Simulation summary

BiScTaO6 [P42nm] was studied in r2SCAN meta-GGA, where its width of hyperbolic range equals 0.25 eV and its mean interband ε2 from 800 to 2500 nm equals 1.7.
Y4SnN3 [P63/mmc] was studied in r2SCAN meta-GGA, where its width of hyperbolic range equals 0.00 eV and its mean interband ε2 from 800 to 2500 nm equals 24.